First-principles data

HoB$_{2}$C$_{2}$ (space group P4/mbm), electrons by r2SCAN + SOC (remark: The undoped crystal's own electrons and holes change the coefficient by 10 μV/K or more up to 10²⁰ per cm³ at 300 K, up to 10²¹ at 600 K and up to 10²¹ at 900 K, and the second set's often at heavier doping and lower temperature too. Those values hang on the overlap, and on giving electrons and holes the same relaxation time. r2SCAN can close a real gap. In the DFT code and without spin-orbit coupling, HSE06 gives these bands no gap) -> 300 K Seebeck coefficient when doped to 1e+18 carriers per cubic centimeter -5 uV/K, 300 K Seebeck coefficient when doped to 1e+19 carriers per cubic centimeter -5 uV/K, 300 K Seebeck coefficient when doped to 1e+20 carriers per cubic centimeter -5 uV/K, 300 K Seebeck coefficient when doped to 1e+21 carriers per cubic centimeter -4 uV/K